Q: What does r2SCAN+rVV10 give for C22H18CuEr2N2O18 (space group No. 2)?
A: The quadrupole coupling size (Cu) is 46.3 MHz and the highest NQR line (Cu) is 24.1 MHz.